DFT results

DFT (PBEsol) run on monoclinic Bi2ScSe2S2Cl in Cm finished: density = 6.332 g/cm3, ⟨d_NN⟩ = 2.702 Å, unit-cell parameter a = 12.48 Å, lattice constant b = 3.895 Å, lattice parameter c = 8.620 Å, ∠(a, c) of the conventional cell = 115.6 deg
r2SCAN+rVV10 run on melt-quenched amorphous zinc hafnium oxide (Hf/(Zn+Hf) = 0.2) (remark: a learned potential made the glass) finished: density = 6.540 g/cm3, modulus of elasticity in tension = 98.133 GPa, cation coordination number (mean) = 4.570, average bond distance = 2.013 Å, formation energy per atom = -2.101 eV per atom